DFT results

crystal & symmetry & functional & heat of formation [eV atom⁻¹] \\
\hline
lithium zinc antimonide (LiZnSb) & F-43m & HSE06 hybrid DFT & -0.45 \\
gallium aluminum nitride (GaAl2N3) & I-4m2 & DFT-LDA & -1.44 \\
Fe3Co4Al intermetallic & Im-3m & r2SCAN meta-GGA & -0.29 \\
Ge5 Se1 Te4 & R3m & r2SCAN+D4 & -0.06 \\
lithium cadmium zinc antimonide (Li2CdZnSb2) & P-4m2 & r2SCAN+rVV10 & -0.40 \\
Ca1 Cl1 O2 Sb1 & Pbcm & r2SCAN meta-GGA & -2.28 \\
CuCrF4 & Cmmm & r2SCAN+U & -2.35 \\
Cs2CeI6 & Fm-3m & r2SCAN+rVV10 & -1.58 \\